Computed values

Task: estimate the PET-MAD-S 1.6 (machine-learned potential) result for Mg<sub>3</sub>Hg<sub>3</sub>SSe<sub>5</sub> in #156.
Answer: conventional cell volume 329.8 Å³, number of atoms in the cell 12 and volume per atom 27.48 Å³

Q: What does GGA-PBEsol give for SnAu<sub>3</sub>Sr<sub>2</sub> in #166?
A: The conventional cell volume (hexagonal axes) is 420.3 Å³ and the number of formula units Z is 3.